Computed values

Within DFT (PBEsol), Ge₂S₄SbScSe (space group Cm, no. 8) is found to have a lowest zone-center optical phonon frequency (negative if imaginary) of -64.05 cm-1.

Within r2SCAN meta-GGA, Ag₄PdSr (space group P6̄m2, no. 187) (-3% biaxial strain in the (10-10) plane, other dimensions held) is found to have an average distance from each atom to its closest neighbor of 2.796 Å, a shortest Sr nearest-neighbour distance of 3.164 Å and a first-shell Sr bond distance (max.) of 3.568 Å.

Within vdW-DF-cx, infinite-layer LaNiO₂ is found to have a magnetic moment per atom of 0.00 μB/atom.

AuV (space group P4/mmm, no. 123) was studied in optB86b-vdW, where its (ρλ)_ab equals 5.145 10⁻¹⁶ Ω m² and its ρ_0 × λ (∥ c) equals 10.24 10⁻¹⁶ Ω m².